{"formula": "Zn2AgF5", "sg": "Cmcm", "xc": "PET-MAD-S 1.6 (machine-learned potential)", "conventional cell volume [Å³]": 410.6, "number of atoms in the cell": 32}
{"formula": "NaLiBaSnO4", "sg": "#82", "xc": "SCAN+rVV10", "conventional cell volume (16 atoms) [Å³]": 234.5}